Computed values

| Crystal | Space group | Theory | Electronic permittivity by r2SCAN |
|---|---|---|---|
| Cu2InAlTe4 | No. 121 | DFT-r2SCAN | 9.96 |
| Ra3Pb6Te2Se7 | No. 162 | DFT-r2SCAN | 10.12 |
| Sr23Hf4SnO32 | No. 65 | DFT-r2SCAN | 3.51 |
| CuAu-ordered Ga0.5Al0.5As | - | DFT-r2SCAN | 9.66 |
| NaTaO3 | No. 167 | DFT-r2SCAN | 4.71 |
| stannite CuZn2GaSe4 | No. 121 | DFT-r2SCAN | 7.64 |
| Ag2InBS4 | No. 82 | DFT-r2SCAN | 6.84 |
| K2Cu2ThS4 | No. 12 | DFT-r2SCAN | 5.34 |
| In5S5Br | No. 31 | DFT-r2SCAN | 7.70 |
| Al2PON3 | No. 11 | DFT-r2SCAN | 3.60 |
| Rb2Se2O5 | No. 1 | DFT-r2SCAN | 2.55 |
| Cd5Se4S | P3m1 | DFT-r2SCAN | 6.19 |